First-principles data

CuGeON (Pmc21), at 600 K; r2SCAN; 50% quantile of the κ<sub>L</sub>-weighted phonon frequency distribution: 68 cm^-1; 90% quantile of the κ<sub>L</sub>-weighted phonon frequency distribution: 216 cm^-1
CdAlAsSe (R3m, #160), absolute temperature 300 K; r²SCAN+rVV10; 50% quantile of the κ<sub>L</sub>-weighted phonon frequency distribution: 54 cm^-1; 90% quantile of the κ<sub>L</sub>-weighted phonon frequency distribution: 116 cm^-1
Cu<sub>2</sub>BeGeTe<sub>4</sub> (I-4, #82), absolute temperature 600 K; r²SCAN+rVV10; 50% quantile of the κ<sub>L</sub>-weighted phonon frequency distribution: 35 cm^-1; 90% quantile of the κ<sub>L</sub>-weighted phonon frequency distribution: 76 cm^-1
BaAu<sub>2</sub>SiTe<sub>4</sub> (I222, #23), absolute temperature 300 K; r²SCAN+rVV10; 50% quantile of the κ<sub>L</sub>-weighted phonon frequency distribution: 24 cm^-1; 90% quantile of the κ<sub>L</sub>-weighted phonon frequency distribution: 70 cm^-1
FeAsP (P2<sub>1</sub>/c, #14), absolute temperature 600 K; r2SCAN; 50% quantile of the κ<sub>L</sub>-weighted phonon frequency distribution: 112 cm^-1; 90% quantile of the κ<sub>L</sub>-weighted phonon frequency distribution: 227 cm^-1
Cr<sub>2</sub>VS<sub>4</sub> (Cm, #8), absolute temperature 300 K; r2SCAN; 50% quantile of the κ<sub>L</sub>-weighted phonon frequency distribution: 78 cm^-1; 90% quantile of the κ<sub>L</sub>-weighted phonon frequency distribution: 156 cm^-1
Zn<sub>2</sub>MnSbO<sub>6</sub> (P1, #1), absolute temperature 600 K; r²SCAN+U; 50% quantile of the κ<sub>L</sub>-weighted phonon frequency distribution: 61 cm^-1; 90% quantile of the κ<sub>L</sub>-weighted phonon frequency distribution: 215 cm^-1
BiZn2VO6 (P-1), at 300 K; r2SCAN; 50% quantile of the κ<sub>L</sub>-weighted phonon frequency distribution: 43 cm^-1; 90% quantile of the κ<sub>L</sub>-weighted phonon frequency distribution: 201 cm^-1